DFT results

ScNbRh4 in F-43m, no. 216
functional: PET-OMat-S (machine-learned potential)
volume of the conventional unit cell (Z = 4): 386.9 Å³

Tl3Cu3Ta2S8 in C2, no. 5
functional: DFT (r2SCAN)
volume of the conventional unit cell (Z = 2): 804.2 Å³